Formula	Symmetry	Functional	Result
Cs2NaAlBr6	Fm-3m	PET-MAD-S 1.6 (machine-learned potential)	unit cell volume (Z = 4) 1293 Å³
CeCuOTe	P2_1/m	r2SCAN	unit cell volume (Z = 2) 160.2 Å³
AlIn3Se4	P1	HSE06+D3	unit cell volume (8 atoms) 230.4 Å³; volume per atom 28.80 Å³
Ta3In	P4/mmm	r²SCAN+SOC	unit cell volume (Z = 1) 74.77 Å³
KCu3Se2	C2/m	r2SCAN	unit cell volume 471.4 Å³; number of formula units Z 4
chromium dichloride	Pnnm	r²SCAN+rVV10	unit cell volume (Z = 2) 132.7 Å³
YMnB	Cmcm	r2SCAN	unit cell volume (Z = 4) 188.6 Å³
AsSeBr	P2_1/m	r²SCAN+D3(BJ)	unit cell volume (6 atoms) 159.9 Å³
In2AlSb3	C222	PBEsol	unit cell volume 785.4 Å³; number of atoms in the cell 24
NiIn2Sb3	P2	r²SCAN+rVV10	unit cell volume (72 atoms) 2056 Å³
FrSr2F5	I4/mmm	PET-MAD-S 1.6 (machine-learned potential)	unit cell volume 321.2 Å³; number of atoms in the cell 16; volume per atom 20.07 Å³
InAl4Sb5	R3m	PBEsol	unit cell volume (hexagonal axes) 910.2 Å³; number of formula units Z 3